compound, symmetry, method, result
SrRu2O6, P63/mcm, MACE-MPA-0 (machine-learned potential), cell volume 265.0 Å³; number of formula units Z 2
PdPaPN, "P4/nmm, #129", DFT-r2SCAN, cell volume (Z = 2) 125.0 Å³
V3Si4Ge2, C2, DFT-r2SCAN, cell volume (18 atoms) 236.3 Å³
hexagonal molybdenum monophosphide, -, DFT-PBE, cell volume (2 atoms) 29.11 Å³
NaVF4, P21/c, DFT-HSE06, cell volume (Z = 4) 316.0 Å³
Mg₃Cd₃S₅Te, "P3m1, #156", r2SCAN0, cell volume (Z = 1) 302.2 Å³
PdCu2Be6, I41/amd, r2SCAN+rVV10, cell volume 329.4 Å³; number of atoms in the cell 36; volume per atom 9.150 Å³
FeIr3, Pmmn, DFT-r2SCAN, cell volume (Z = 2) 110.0 Å³; volume per atom 13.75 Å³
cadmium(II) sulfide, "P6₃/mmc, #194", DFT-r2SCAN, cell volume 82.62 Å³; number of formula units Z 2
ordered Ge₀.₅Si₀.₅O₂, "Pnc2, #30", DFT-PBE, cell volume 105.1 Å³; number of atoms in the cell 12; volume per atom 8.754 Å³
InPd₂Ca₂, "C2/c, #15", DFT-r2SCAN, cell volume 458.6 Å³; number of formula units Z 4
CdGaAsSe, R3m, DFT-r2SCAN, cell volume (hexagonal axes) 306.0 Å³; number of atoms in the cell 12
Sn₄Cd₂Pb₂Te₃S₅, "Cm, #8", DFT-PBEsol, cell volume 856.7 Å³; number of atoms in the cell 32
Ir₂CoHfSi₄, "Pm, #6", PET-MAD-S 1.6 (machine-learned potential), cell volume 114.6 Å³; number of formula units Z 1
GaInZnSe₂Te₂, "C2, #5", DFT-HSE06, cell volume 414.5 Å³; number of atoms in the cell 14
Ga₂SSe₂, "Cm, #8", DFT-PBEsol, cell volume 232.4 Å³; number of atoms in the cell 10
Ni₂AlO₅B, "Pbam, #55", r2SCAN+U, cell volume (36 atoms) 320.8 Å³
BeNa₂GeAs₂, "P3m1, #156", DFT-r2SCAN, cell volume (6 atoms) 127.7 Å³
YBaGe₂, "Pmmn, #59", DFT-r2SCAN, cell volume (Z = 2) 222.5 Å³; volume per atom 27.81 Å³
AlB2-type magnesium diboride, "P6/mmm, #191", DFT-PBE, cell volume 28.86 Å³; number of formula units Z 1; volume per atom 9.619 Å³
HgCdSeTe, "P4/nmm, #129", PET-MAD-S 1.6 (machine-learned potential), cell volume (8 atoms) 209.1 Å³
β′-ZnAg, -, PET-MAD-S 1.6 (machine-learned potential), cell volume (2 atoms) 31.13 Å³
Ge₂Sn₄Se₅Te, "P3m1, #156", DFT-PBEsol, cell volume 305.8 Å³; number of atoms in the cell 12
YBa₄O₅, "I4, #79", SevenNet-0 (machine-learned potential), cell volume 414.2 Å³; number of atoms in the cell 20; volume per atom 20.71 Å³
Cu2Ga2Te3S, C2, DFT-HSE06, cell volume 403.5 Å³; number of atoms in the cell 16
Mg₄RbPAs₂, "P4/mmm, #123", OFR2, cell volume (Z = 1) 196.8 Å³
CdTa2O6, Imm2, DFT-PBEsol, cell volume (Z = 2) 230.2 Å³
Sn₂TiCsCl₈, "P1̄, #2", r2SCAN+U+rVV10, cell volume 350.6 Å³; number of formula units Z 1
Si₁₀C₉, "C222, #21", DFT-r2SCAN, cell volume (Z = 4) 828.4 Å³
Zr3ScV4Ge4, I4mm, PET-MAD-S 1.6 (machine-learned potential), cell volume 406.9 Å³; number of atoms in the cell 24
W₈VO₂₅, "P1̄, #2", DFT-r2SCAN, cell volume (Z = 2) 930.9 Å³
GeSbTe₃, "P2₁/m, #11", r2SCAN+rVV10, cell volume 302.7 Å³; number of atoms in the cell 10